Simulation summary

| crystal | symmetry | functional | result |
|---|---|---|---|
| Ba1 S4 Sb4 Sc7 | Pmmm | DFT-PBEsol | volume of the unit cell (16 atoms) 354.7 Å³ |
| Ac1 As2 Co2 | I4/mmm | DFT-r2SCAN | unit cell volume (Z = 2) 185.5 Å³ |
| Cd(NH3)F2·H2O | Cm | r2SCAN+D4 | conventional cell volume 171.2 Å³; number of atoms in the cell 20; volume per atom 8.560 Å³ |
| C3 Mo1 Nb1 V2 | R3m | DFT-r2SCAN | conventional cell volume (hexagonal axes) 226.6 Å³; number of formula units Z 3; volume per atom 10.79 Å³ |
| Hg3 O4 Tl4 | P2/m | r2SCAN+rVV10 | conventional cell volume 245.6 Å³; number of formula units Z 1; volume per atom 22.33 Å³ |
| Al3 Co5 Ge2 | R-3m | DFT-r2SCAN | unit cell volume (hexagonal axes) 346.5 Å³; number of formula units Z 3; volume per atom 11.55 Å³ |
| Br2 Cu1 Li1 | I41/amd | r2SCAN+rVV10 | unit cell volume 311.2 Å³; number of atoms in the cell 16; volume per atom 19.45 Å³ |
| Cd5 S2 Se1 Te2 | I-4m2 | SevenNet-l3i5 (machine-learned potential) | volume of the conventional unit cell 614.7 Å³; number of formula units Z 2 |
| Ni2IrSn4 | R-3m | DFT-r2SCAN | cell volume V (hexagonal axes, Z = 3) 397.9 Å³; volume per atom 18.95 Å³ |
| HfGeO4 (hafnium germanate) | P-421m | DFT-PBE | volume of the unit cell 135.9 Å³; number of formula units Z 2 |
| Au3 Cs1 Se2 | P-3m1 | r2SCAN+rVV10 | unit cell volume 175.8 Å³; number of atoms in the cell 6 |
| S2 Se1 Sn2 Zn1 | Imm2 | vdW-DF-cx | volume of the unit cell (12 atoms) 327.9 Å³ |